First-principles data

| compound | space group | functional | remark | result |
|---|---|---|---|---|
| Ti6MgS12 | #12 | r²SCAN | - | elastic constant (C44) 51.4 GPa; elastic constant (C55) 32.8 GPa; elastic constant (C66) 23.4 GPa; elastic constant (C15) -8.2 GPa; elastic constant (C25) -5.9 GPa; elastic constant (C35) -31.2 GPa |
| V9Se8 | P1 | r²SCAN | - | elastic constant (C24) -3.2 GPa; elastic constant (C25) 4.5 GPa; elastic constant (C26) -0.2 GPa; elastic constant (C34) 5.4 GPa; elastic constant (C35) 8.3 GPa; elastic constant (C36) -1.9 GPa |
| Mn2(SO4)3 (manganese(III) sulfate) | #14 | r2SCAN+U | - | elastic constant (C11) 86.8 GPa; elastic constant (C12) 46.6 GPa; elastic constant (C13) 26.2 GPa; elastic constant (C22) 137 GPa; elastic constant (C23) 41.4 GPa; elastic constant (C33) 101 GPa |
| NiCo2 | #12 | r²SCAN | - | elastic constant (C46) -11.3 GPa |
| CoO2 | Pnnm | r2SCAN+U | - | elastic constant (C11) 331 GPa; elastic constant (C12) 201 GPa; elastic constant (C13) 134 GPa; elastic constant (C22) 467 GPa; elastic constant (C23) 137 GPa; elastic constant (C33) 508 GPa |
| WO2(SeO3) | Cc | r²SCAN | - | elastic constant (C11) 66.6 GPa; elastic constant (C12) 19.4 GPa; elastic constant (C13) 49.5 GPa; elastic constant (C22) 68.7 GPa; elastic constant (C23) 14.0 GPa; elastic constant (C33) 212 GPa |
| LaSbS2Br2 | #14 | r2SCAN+rVV10 | - | elastic constant (C11) 62.3 GPa; elastic constant (C12) 27.8 GPa; elastic constant (C13) 18.8 GPa; elastic constant (C22) 49.8 GPa; elastic constant (C23) 12.5 GPa; elastic constant (C33) 29.0 GPa |
| Y2Sc4S9 | P-3c1 | r²SCAN | - | elastic constant (C11) 126 GPa; elastic constant (C12) 67.5 GPa; elastic constant (C13) 58.7 GPa; elastic constant (C33) 122 GPa; elastic constant (C44) 40.3 GPa; elastic constant (C14) -3.7 GPa |
| Cu2BiYSr2O7 | #46 | r²SCAN | - | elastic constant (C44) 68.4 GPa; elastic constant (C55) 47.8 GPa; elastic constant (C66) 38.0 GPa |
| MnBi2YO6 | #1 | r2SCAN+U | - | elastic constant (C45) 3.6 GPa; elastic constant (C46) -1.7 GPa; elastic constant (C56) 3.7 GPa |
| In2AgMg | #139 | r²SCAN | elastically unstable | elastic constant (C11) 85.9 GPa; elastic constant (C12) 39.9 GPa; elastic constant (C13) 39.0 GPa; elastic constant (C33) 83.4 GPa; elastic constant (C44) -1.6 GPa; elastic constant (C66) 14.5 GPa |
| AgYSr2S4 | #10 | r²SCAN | - | elastic constant (C46) 5.6 GPa |
| SnTlSbO6 | #102 | r²SCAN | - | elastic constant (C11) 220 GPa; elastic constant (C12) 157 GPa; elastic constant (C13) 141 GPa; elastic constant (C33) 381 GPa; elastic constant (C44) 67.8 GPa; elastic constant (C66) 172 GPa |
| Ta2Se3 | C2/m | r2SCAN+rVV10 | - | elastic constant (C46) 2.8 GPa |
| β-lithium aluminum hydride | - | r2SCAN+rVV10 | - | elastic constant (C16) 2.3 GPa |
| Co2LiGe | #225 | r²SCAN | - | elastic constant (C11) 233 GPa; elastic constant (C12) 79.4 GPa; elastic constant (C44) 130 GPa |
| CrTa3P6O24 | #146 | r2SCAN+U and HSE06 | - | elastic constant (C15) -0.5 GPa |
| AgTeO4 | #29 | r²SCAN | - | elastic constant (C44) 23.0 GPa; elastic constant (C55) 48.4 GPa; elastic constant (C66) 141 GPa |
| C12H6N2O4Pb | #31 | r2SCAN+rVV10 and r2SCAN | - | elastic constant (C44) 11.3 GPa; elastic constant (C55) 16.7 GPa; elastic constant (C66) 2.6 GPa |
| hexagonal barium aluminate | #173 | r²SCAN | - | elastic constant (C11) 150 GPa; elastic constant (C12) 70.2 GPa; elastic constant (C13) 58.9 GPa; elastic constant (C33) 152 GPa; elastic constant (C44) 40.7 GPa |
| Ga4Mg8Ca | #139 | r²SCAN | - | elastic constant (C11) 92.0 GPa; elastic constant (C12) 25.0 GPa; elastic constant (C13) 25.7 GPa; elastic constant (C33) 88.0 GPa; elastic constant (C44) 18.7 GPa; elastic constant (C66) 34.5 GPa |
| Sc4S3 | #65 | r²SCAN | - | elastic constant (C11) 150 GPa; elastic constant (C12) 48.7 GPa; elastic constant (C13) 73.4 GPa; elastic constant (C22) 199 GPa; elastic constant (C23) 39.7 GPa; elastic constant (C33) 163 GPa |
| Au8AgPd2 | #12 | r²SCAN | - | elastic constant (C44) 39.5 GPa; elastic constant (C55) 20.7 GPa; elastic constant (C66) 39.1 GPa; elastic constant (C15) -11.6 GPa; elastic constant (C25) 0.7 GPa; elastic constant (C35) 10.1 GPa |
| C20H24N2O14Rb2 | #2 | r2SCAN+rVV10 | - | elastic constant (C24) -1.2 GPa; elastic constant (C25) -1.0 GPa; elastic constant (C26) 1.2 GPa; elastic constant (C34) -3.8 GPa; elastic constant (C35) -5.6 GPa; elastic constant (C36) 1.7 GPa |